## hexagonal Re(0001)/rhombohedral Ga2O3(01-12) stack, coincidence cell 2
r2SCAN+rVV10 results
remark: this method failed a lab check: work of separation
separation work: 2.40 J m-2

## MoO3 (Cmcm)
r2SCAN shifted to the HSE06 gap results
n_a(589 nm): 2.46
n_b(589 nm): 2.25
real part of the refractive index for E ∥ c at 589 nm: 2.53
experimental value: MoO3 (Pnma): refractive index 2.3

## SiO2–Na2O glass (67.5 mol% SiO2, 32.5 mol% Na2O)
r2SCAN+rVV10 results
remark: a learned potential made the glass
dens.: 2.33 g/cm^3

## YScZn2P2O2 (#160), H interstitial defect (H(i))
r2SCAN, against HSE06's band edges results
E_C − E_D: 1.53 eV
energy of the defect's acceptor level (E_VBM = 0): 0.22 eV
trap depth of the deepest defect level, relative to the nearest band edge: 0.22 eV
formation energy of H_i⁺ at the VBM: 1.00 eV